* trigonal Zr3HfMgY2Li2N8 (space group P3m1, no. 156): r2SCAN unit cell volume (17 atoms) 200.8 Å³